DFT results

We ran r2SCAN on PaNTe [P4/nmm] and found that its unit cell volume (Z = 2) is 137.2 Å³ and its volume per atom is 22.86 Å³. When Rb2Al2As2O [C2/m] is calculated with r2SCAN, the unit cell volume is 338.7 Å³ and the number of formula units Z is 2. When CaMnBi2 [P4/nmm] is calculated with PBE (remark: not the ground state), the cell volume is 220.1 Å³ and the number of formula units Z is 2. We ran PBE on Pd2GeSi [Pmc21] and found that its unit cell volume is 126.6 Å³ and its number of formula units Z is 2. When Zn8S6TeSe [Pm] is calculated with Stillinger-Weber (force field), the unit cell volume is 342.7 Å³ and the number of formula units Z is 1. We ran r²SCAN+rVV10 on HfTiSbSe6 [P21/m] and found that its conventional cell volume (Z = 8) is 1822 Å³. We ran PBE on FeNi2Pt [I-4m2] and found that its cell volume V (Z = 2) is 99.76 Å³ and its volume per atom is 12.47 Å³. We ran MACE-MPA-0+D3(BJ) (machine-learned potential) on Bi2O2BrCl [Imma] and found that its volume of the unit cell is 475.2 Å³, its number of atoms in the cell is 24 and its volume per atom is 19.80 Å³. When Cr2MoVN4 [P3m1] is calculated with r2SCAN, the unit cell volume (8 atoms) is 69.44 Å³. When Ru2CuAl3 [Cmmm] is calculated with LDA, the unit-cell volume (12 atoms) is 153.8 Å³ and the volume per atom is 12.82 Å³. When La6Al7 [R-3m] is calculated with PBEsol, the volume of the conventional unit cell (hexagonal axes) is 946.7 Å³ and the number of atoms in the cell is 39. We ran r2SCAN on CaMg4Sn3 [P4/mmm] and found that its volume of the unit cell is 212.4 Å³, its number of formula units Z is 1 and its volume per atom is 26.55 Å³. When B3AlIn2N6 [P31m] is calculated with PBEsol, the conventional cell volume (12 atoms) is 115.4 Å³. We ran MACE-MPA-0 (machine-learned potential) on Au4O3 [I41/amd] and found that its unit cell volume (28 atoms) is 468.2 Å³ and its volume per atom is 16.72 Å³. We ran LDA on Ti2CoMg [F-43m] and found that its cell volume V (Z = 4) is 228.8 Å³. We ran PET-OMat-S (machine-learned potential) on zinc-blende SnGe and found that its unit-cell volume is 240.0 Å³, its number of atoms in the cell is 8 and its volume per atom is 30.00 Å³. We ran r²SCAN+rVV10 on Pb2OSe [P21/m] and found that its cell volume V is 194.4 Å³, its number of atoms in the cell is 8 and its volume per atom is 24.30 Å³. We ran PBE on CoMn [Pm-3m] and found that its volume of the unit cell is 23.22 Å³ and its number of atoms in the cell is 2. We ran r²SCAN+rVV10 on CuSe2 [P1] and found that its unit cell volume is 137.8 Å³ and its number of formula units Z is 2. We ran r2SCAN on MgHfAgZn [F-43m] and found that its cell volume V is 286.2 Å³, its number of formula units Z is 4 and its volume per atom is 17.89 Å³. We ran r2SCAN on Cs2Sc2Bi2S [I4/mmm] and found that its conventional cell volume is 498.6 Å³ and its number of formula units Z is 2. We ran r2SCAN on K4Ni3Si12P8 [Pm-3n] and found that its cell volume is 1005 Å³ and its number of formula units Z is 2. We ran r2SCAN on half-Heusler TaIrGe and found that its unit cell volume is 214.2 Å³ and its number of formula units Z is 4. When NaSe [R3m] is calculated with PET-MAD-S 1.6 (machine-learned potential), the cell volume (hexagonal axes, 12 atoms) is 307.5 Å³. We ran PBEsol on AgIO3 [R3m] and found that its unit cell volume (hexagonal axes) is 255.5 Å³ and its number of atoms in the cell is 15. We ran optB88-vdW on Ca2AlSi3 [Imm2] and found that its volume of the conventional unit cell is 253.9 Å³ and its number of atoms in the cell is 12. When La4Co3IrGe4 [I-42m] is calculated with PET-OMat-S (machine-learned potential), the volume of the conventional unit cell (Z = 2) is 512.4 Å³. We ran PBEsol on LiVO2 [R-3m] and found that its cell volume V (hexagonal axes, 12 atoms) is 98.52 Å³. We ran SevenNet-l3i5 (machine-learned potential) on Ni4GeSi3 [R3] and found that its cell volume V (hexagonal axes) is 285.7 Å³ and its number of formula units Z is 3. We ran r²SCAN+rVV10 on GeTeSe4 [P21/c] and found that its volume of the unit cell is 668.4 Å³ and its number of formula units Z is 4. We ran rev-vdW-DF2 on H2Ca2O3 [P-3m1] and found that its cell volume (7 atoms) is 83.77 Å³. We ran PET-OMat-S (machine-learned potential) on BaPbSn2O6 [I-42m] and found that its volume of the unit cell (Z = 2) is 287.4 Å³ and its volume per atom is 14.37 Å³.